First-principles data

| Compound | Space group | Theory | Remark | Result |
|---|---|---|---|---|
| BNbO<sub>4</sub> | I-4 | PET-OMat-S (machine-learned potential) | - | volume of the conventional unit cell 225.9 Å³; number of formula units Z 2; volume per atom 18.82 Å³ |
| In<sub>2</sub>CuAuSe<sub>4</sub> | I-4 | hybrid DFT (HSE06) | - | unit cell volume 417.0 Å³; number of formula units Z 2 |
| PdBi<sub>2</sub>BaO<sub>5</sub> | P4/mbm | DFT (r2SCAN) | - | unit cell volume 270.9 Å³; number of formula units Z 2; volume per atom 15.05 Å³ |
| SnZr<sub>2</sub>Se<sub>6</sub> | P-3m1 | HSE06+D3(BJ) | - | conventional cell volume (Z = 1) 216.4 Å³ |
| Na<sub>3</sub>TeF | Pm-3m | DFT (r2SCAN) | - | volume of the unit cell (5 atoms) 101.7 Å³; volume per atom 20.34 Å³ |
| body-centered cubic sodium | - | DFT-PBE | - | unit cell volume (2 atoms) 74.13 Å³ |
| Y2ZnAl | P4/mmm | HSE12s | - | volume of the conventional unit cell 93.45 Å³; number of formula units Z 1 |
| tetragonal calcium carbide | - | DFT (r2SCAN) | - | unit-cell volume 96.07 Å³; number of atoms in the cell 6 |
| In5SbPAs3 | P1 | GFN1-xTB (tight binding) | - | unit cell volume 288.6 Å³; number of formula units Z 1; volume per atom 28.86 Å³ |
| W<sub>3</sub>GeO<sub>8</sub> | Immm | DFT-PBEsol | - | cell volume V 256.8 Å³; number of formula units Z 2 |
| HMgOF | Pmn21 | SevenNet-0 (machine-learned potential) | - | unit cell volume (Z = 2) 72.62 Å³; volume per atom 9.078 Å³ |
| Zn<sub>4</sub>Cu<sub>2</sub>Ag | I4/mmm | DFT-PBEsol | - | conventional cell volume 192.5 Å³; number of formula units Z 2 |
| tantalum pentoxide | C2/m | hybrid DFT (HSE06) | doubtful: two programs disagree under PBEsol | unit cell volume 252.6 Å³; number of formula units Z 2; volume per atom 18.04 Å³ |
| Mn4Co5Al | P4/mmm | DFT (r2SCAN) | - | unit cell volume 115.3 Å³; number of atoms in the cell 10; volume per atom 11.53 Å³ |
| silver tantalate | R-3c | DFT (r2SCAN) | - | volume of the unit cell (hexagonal axes, 30 atoms) 363.6 Å³ |
| CsAsSe<sub>2</sub> | C2/c | DFT (r2SCAN) | - | volume of the unit cell 2429 Å³; number of atoms in the cell 64 |